Calculated properties

Crystal & Space group & Theory & Result \\
\hline
bcc iron & Im-3m & PBEsol & cell volume (2 atoms) 21.94 Å³; volume per atom 10.97 Å³ \\
In₃GaN₂As₂ & Pm & PBEsol & cell volume 158.3 Å³; number of formula units Z 1 \\